Q: What does r2SCAN give for Y12Co5Sn (Immm)?
A: The field gradient Vzz (Sn) is 3.90 ×10²¹ V/m² and the field gradient's asymmetry (Sn) is 0.79.